DFT results

With r²SCAN, we obtain for Mg3Pd2Au2 [C2/m] a mean Bader basin volume (Mg) of 5.7 Å³, a mean Bader basin volume (Pd) of 22.8 Å³ and a mean Bader basin volume (Au) of 26.6 Å³.

Calculations on rubidium astatide [Fm-3m, No. 225] with r2SCAN+rVV10 yield a mean Bader basin volume (Rb) of 31.4 Å³ and a mean Bader basin volume (At) of 71.2 Å³.

With r2SCAN+U, we obtain for MnV3O9 [C2/c, No. 15] a mean Bader basin volume (Mn) of 7.8 Å³, a mean Bader basin volume (V) of 7.7 Å³ and a mean Bader basin volume (O) of 17.3 Å³.

With r2SCAN+U, we obtain for CsMnP6O18 [P-1, No. 2] a mean Bader basin volume (Cs) of 38.7 Å³, a mean Bader basin volume (Mn) of 6.5 Å³, a mean Bader basin volume (P) of 3.0 Å³ and a mean Bader basin volume (O) of 16.7 Å³.

With r²SCAN, we obtain for Rh5Be6Zn [Immm, No. 71] a mean Bader basin volume (Rh) of 20.3 Å³, a mean Bader basin volume (Be) of 2.2 Å³ and a mean Bader basin volume (Zn) of 12.2 Å³.

With r2SCAN+rVV10, we obtain for C6H10N8O8Zn3 [P2_1/c, No. 14] a mean Bader basin volume (Zn) of 10.2 Å³, a mean Bader basin volume (C) of 6.8 Å³, a mean Bader basin volume (O) of 16.9 Å³, a mean Bader basin volume (N) of 12.4 Å³ and a mean Bader basin volume (H) of 3.6 Å³.

With r²SCAN, we obtain for Ti2NiAs2 [P63/mmc] a mean Bader basin volume (Ti) of 10.5 Å³, a mean Bader basin volume (Ni) of 12.5 Å³ and a mean Bader basin volume (As) of 21.6 Å³.

With r²SCAN, we obtain for K2Cd(CO3)2 [R-3m] a mean Bader basin volume (K) of 18.0 Å³, a mean Bader basin volume (Cd) of 14.3 Å³, a mean Bader basin volume (C) of 3.4 Å³ and a mean Bader basin volume (O) of 14.9 Å³.

With r²SCAN, we obtain for NaC3O3N3H3Cl [P6_3/mmc, No. 194] a mean Bader basin volume (Na) of 8.8 Å³, a mean Bader basin volume (C) of 4.0 Å³, a mean Bader basin volume (O) of 19.8 Å³, a mean Bader basin volume (N) of 13.6 Å³, a mean Bader basin volume (H) of 2.4 Å³ and a mean Bader basin volume (Cl) of 33.9 Å³.

With r²SCAN, we obtain for Sc3PtAu2In3 [P-62m, No. 189] a mean Bader basin volume (Sc) of 11.7 Å³, a mean Bader basin volume (Pt) of 24.8 Å³, a mean Bader basin volume (Au) of 28.8 Å³ and a mean Bader basin volume (In) of 20.9 Å³.

With r²SCAN, we obtain for Ba6Ge2O [P2_1/c, No. 14] a mean Bader basin volume (Ba) of 34.4 Å³, a mean Bader basin volume (Ge) of 53.4 Å³ and a mean Bader basin volume (O) of 17.5 Å³.

Calculations on δ-Pd2Al3 [P-3m1, No. 164] with r²SCAN yield a mean Bader basin volume (Pd) of 27.8 Å³ and a mean Bader basin volume (Al) of 8.0 Å³.

With r²SCAN, we obtain for PdAgZn5 [Imma, No. 74] a mean Bader basin volume (Pd) of 17.9 Å³, a mean Bader basin volume (Ag) of 19.5 Å³ and a mean Bader basin volume (Zn) of 14.2 Å³.

With r²SCAN, we obtain for VMoRh3 [C2/c, No. 15] a mean Bader basin volume (V) of 9.6 Å³, a mean Bader basin volume (Mo) of 13.5 Å³ and a mean Bader basin volume (Rh) of 15.6 Å³.

With r²SCAN, we obtain for Cu2ScSe3 [C2/m, No. 12] a mean Bader basin volume (Cu) of 13.9 Å³, a mean Bader basin volume (Sc) of 10.7 Å³ and a mean Bader basin volume (Se) of 29.1 Å³.

Calculations on Pt15AlSn4 [P4/mmm, No. 123] with r²SCAN yield a mean Bader basin volume (Pt) of 17.4 Å³, a mean Bader basin volume (Al) of 5.3 Å³ and a mean Bader basin volume (Sn) of 13.5 Å³.

With r²SCAN, we obtain for Ta4CuP [P4/mcc, No. 124] a mean Bader basin volume (Ta) of 15.9 Å³, a mean Bader basin volume (Cu) of 14.2 Å³ and a mean Bader basin volume (P) of 15.7 Å³.

Calculations on SrMgIn6 [Amm2] with r²SCAN yield a mean Bader basin volume (Sr) of 20.7 Å³, a mean Bader basin volume (Mg) of 9.7 Å³ and a mean Bader basin volume (In) of 31.8 Å³.

Calculations on Sr2Ag3Au [Fmmm, No. 69] with r²SCAN yield a mean Bader basin volume (Sr) of 20.1 Å³, a mean Bader basin volume (Ag) of 28.3 Å³ and a mean Bader basin volume (Au) of 32.4 Å³.

Calculations on La2HBr3 [C2/m, No. 12] with r2SCAN+rVV10 yield a mean Bader basin volume (La) of 25.5 Å³, a mean Bader basin volume (H) of 11.3 Å³ and a mean Bader basin volume (Br) of 35.7 Å³.

Calculations on Tl5SbS4Cl2 [Amm2, No. 38] with r2SCAN+rVV10 yield a mean Bader basin volume (Tl) of 31.3 Å³, a mean Bader basin volume (Sb) of 18.5 Å³, a mean Bader basin volume (S) of 30.1 Å³ and a mean Bader basin volume (Cl) of 31.8 Å³.

With r2SCAN+rVV10, we obtain for Mg(H2SO4)2(HSO4)2 [P21/c] a mean Bader basin volume (Mg) of 4.6 Å³, a mean Bader basin volume (H) of 1.3 Å³, a mean Bader basin volume (S) of 3.5 Å³ and a mean Bader basin volume (O) of 16.2 Å³.

Calculations on NaAgUS3 [P21/m] with r²SCAN yield a mean Bader basin volume (Na) of 9.6 Å³, a mean Bader basin volume (Ag) of 21.5 Å³, a mean Bader basin volume (U) of 19.7 Å³ and a mean Bader basin volume (S) of 31.0 Å³.

Calculations on FeNi4Pt [Cmmm, No. 65] with r²SCAN yield a mean Bader basin volume (Fe) of 9.7 Å³, a mean Bader basin volume (Ni) of 10.9 Å³ and a mean Bader basin volume (Pt) of 17.0 Å³.

With r2SCAN+U, we obtain for TlNpBr5 [C2/c, No. 15] a mean Bader basin volume (Tl) of 34.4 Å³, a mean Bader basin volume (Np) of 19.8 Å³ and a mean Bader basin volume (Br) of 41.0 Å³.

Calculations on Mg6ZnFeO8 [Cmmm] with r2SCAN+U yield a mean Bader basin volume (Mg) of 4.5 Å³, a mean Bader basin volume (Zn) of 8.3 Å³, a mean Bader basin volume (Fe) of 8.9 Å³ and a mean Bader basin volume (O) of 13.4 Å³.

Calculations on TbPd2Si2 [I4/mmm] with r²SCAN yield a mean Bader basin volume (Tb) of 16.6 Å³, a mean Bader basin volume (Pd) of 18.7 Å³ and a mean Bader basin volume (Si) of 15.5 Å³.

With r²SCAN, we obtain for cubic double perovskite Sr2MgTeO6 a mean Bader basin volume (Sr) of 16.0 Å³, a mean Bader basin volume (Mg) of 4.4 Å³, a mean Bader basin volume (Te) of 7.9 Å³ and a mean Bader basin volume (O) of 13.3 Å³.

Calculations on K2Li4SbAs [Pmm2, No. 25] with r²SCAN yield a mean Bader basin volume (K) of 25.5 Å³, a mean Bader basin volume (Li) of 4.3 Å³, a mean Bader basin volume (Sb) of 71.8 Å³ and a mean Bader basin volume (As) of 63.5 Å³.

With r²SCAN, we obtain for ScZrIr [Pnma, No. 62] a mean Bader basin volume (Sc) of 12.0 Å³, a mean Bader basin volume (Zr) of 15.4 Å³ and a mean Bader basin volume (Ir) of 33.6 Å³.

Calculations on Sm3ReO7 [Amm2, No. 38] with r²SCAN yield a mean Bader basin volume (Sm) of 15.3 Å³, a mean Bader basin volume (Re) of 10.4 Å³ and a mean Bader basin volume (O) of 13.5 Å³.

With r²SCAN, we obtain for ScCo6Al5 [Cmmm, No. 65] a mean Bader basin volume (Sc) of 9.1 Å³, a mean Bader basin volume (Co) of 17.7 Å³ and a mean Bader basin volume (Al) of 5.8 Å³.